DFT results

monoclinic Y3NdS6 in P21/m, at a temperature of 600 K
functional: r²SCAN
cubic anharmonic force as a percentage of the harmonic force at classical thermal displacements: 24
percentage contribution of four-phonon processes to the scattering of heat-carrying phonons: 8
percentage contribution of tunneling to thermal conductivity: 17

GaRuO4 in P21/c, at 600 K
functional: r²SCAN
cubic anharmonic force as a percentage of the harmonic force at classical thermal displacements: 20
percentage contribution of four-phonon processes to the scattering of heat-carrying phonons: 8
percentage contribution of tunneling to thermal conductivity: 9

orthorhombic SnMnO4 in Cmmm, at a temperature of 300 K
functional: r2SCAN+U
cubic anharmonic force as a percentage of the harmonic force at classical thermal displacements: 13
percentage contribution of four-phonon processes to the scattering of heat-carrying phonons: 5
percentage contribution of tunneling to thermal conductivity: 1

rhombohedral IrCa3O6 in R-3, at a temperature of 300 K
functional: r²SCAN
cubic anharmonic force as a percentage of the harmonic force at classical thermal displacements: 16
percentage contribution of four-phonon processes to the scattering of heat-carrying phonons: 3
percentage contribution of tunneling to thermal conductivity: 5

D0a Ni3Mo, at a temperature of 300 K
functional: r²SCAN
cubic anharmonic force as a percentage of the harmonic force at classical thermal displacements: 14
percentage contribution of four-phonon processes to the scattering of heat-carrying phonons: 9
percentage contribution of tunneling to thermal conductivity: 2

rhombohedral GaNb3P6O24 in R3, at a temperature of 300 K
functional: r²SCAN
cubic anharmonic force as a percentage of the harmonic force at classical thermal displacements: 13

Ca4Bi2Te in I-42d, at 600 K
functional: r2SCAN+rVV10
cubic anharmonic force as a percentage of the harmonic force at classical thermal displacements: 27
percentage contribution of four-phonon processes to the scattering of heat-carrying phonons: 11
percentage contribution of tunneling to thermal conductivity: 24

tetragonal UP2S6 in P42/m, at a temperature of 600 K
functional: r2SCAN+rVV10
cubic anharmonic force as a percentage of the harmonic force at classical thermal displacements: 22
percentage contribution of four-phonon processes to the scattering of heat-carrying phonons: 18
percentage contribution of tunneling to thermal conductivity: 13